ordered Bi2Te0.5S1.5Se (P2/m, #10); optB88-vdW; unit-cell volume (10 atoms) 291.1 Å³
MgCdHg2Se4 (Pmm2); PET-MAD-S 1.6 (machine-learned potential); unit cell volume 229.2 Å³; number of atoms in the cell 8
MoNb2Ta (Pmmm, #47); PET-OMAD-S (machine-learned potential); cell volume V 67.62 Å³; number of atoms in the cell 4
Pb4S3Te (Pm-3m, #221); PBE; volume of the unit cell 234.6 Å³; number of formula units Z 1
CsH4RbSr (Cmcm, #63); PBEsol; unit cell volume (Z = 4) 679.4 Å³
3R-CaSi2 (R-3m); PBEsol; cell volume (hexagonal axes) 197.3 Å³; number of atoms in the cell 9
CsF6KV2 (P6_3/mmc, #194); r2SCAN+U; cell volume V 317.8 Å³; number of formula units Z 2; volume per atom 15.89 Å³
AsH3K3Na3P2 (R3, #146); r2SCAN; unit-cell volume (hexagonal axes) 843.9 Å³; number of atoms in the cell 36